Calculated properties

Mo1 W1 (No. 129), superlattice period 2 + 2; PBEsol+DMFT (remark: doubtful: the result may have an error that comes from the set-up or the analysis); coefficient of the T-linear term in the electronic heat capacity: 2.716 mJ/(mol K²)